SevenNet-0 (machine-learned potential) gives CFO3RbTl2 (space group P21/m) a formation energy per atom of -1.56 eV per atom. r2SCAN gives Ca2O6OsY (space group P21/c) a formation energy per atom of -2.75 eV per atom. r2SCAN predicts that Co2Fe5 (space group R-3m) has a formation energy per atom of -0.15 eV per atom. r2SCAN predicts that SiW6Zn (space group Pm-3) has a formation energy per atom of 0.04 eV per atom. r2SCAN gives B53NiY27 (space group P-6m2) a formation energy per atom of -0.61 eV per atom. r2SCAN+U+rVV10 gives Rb2MnSnCl6 (space group Fm-3m) a formation energy per atom of -1.74 eV per atom. r2SCAN gives Ca2O7Si2Zn (space group P-421m) a formation energy per atom of -3.00 eV per atom. PBEsol gives Al15La3O37Zr5 (space group Cc) (remark: doubtful: the cell isn't fully relaxed) a formation energy per atom of -3.11 eV per atom. r2SCAN predicts that Al3As5Ga2 (space group Cm) has a formation energy per atom of -0.56 eV per atom. BLYP predicts that Cs3Na3P2 (space group R-3m) has a formation energy per atom of -0.35 eV per atom. r2SCAN+rVV10 predicts that LiRhTe2 (space group P-3m1) has a formation energy per atom of -0.69 eV per atom. OFR2 gives Ni4AuIn3 (space group P4/mmm) (remark: doubtful: it includes the strain energy of another functional's geometry) a formation energy per atom of -0.11 eV per atom. r2SCAN predicts that AlTi2Zr (space group Amm2) has a formation energy per atom of -0.25 eV per atom. SCAN predicts that Mo6N (space group P-31m) has a formation energy per atom of 0.08 eV per atom. r2SCAN+rVV10 predicts that PaRb4S12U3 (space group Im-3m) has a formation energy per atom of -1.68 eV per atom. r2SCAN+rVV10 gives AsMo3Sb4Te2 (space group I4/mmm) a formation energy per atom of -0.16 eV per atom. BEEF-vdW predicts that CaSnZn2 (space group Fm-3m) has a formation energy per atom of -0.24 eV per atom. r2SCAN predicts that CMg3Y3 (space group Fd-3m) has a formation energy per atom of -0.22 eV per atom. r2SCAN gives Ca3SnGe2Te6 (space group P1) a formation energy per atom of -0.99 eV per atom. r2SCAN+rVV10 predicts that BaBiSn (space group Cmcm) has a formation energy per atom of -0.71 eV per atom. r2SCAN+rVV10 predicts that NbSSe (space group R3m) has a formation energy per atom of -1.11 eV per atom. PBEsol predicts that BNi2Ru4Ti2 (space group I4/mmm) has a formation energy per atom of -0.41 eV per atom. r2SCAN predicts that BeCr3Fe3Ge2 (space group P-62m) has a formation energy per atom of 0.06 eV per atom. r2SCAN+rVV10 predicts that MoSe4Te4W3 (space group P-6m2) has a formation energy per atom of -0.35 eV per atom.